DFT-r2SCAN predicts that Ir1 Mn1 Pd1 Ti1 [P42/mmc, no. 131] has a cell volume V of 117.2 Å³ and a number of atoms in the cell of 8.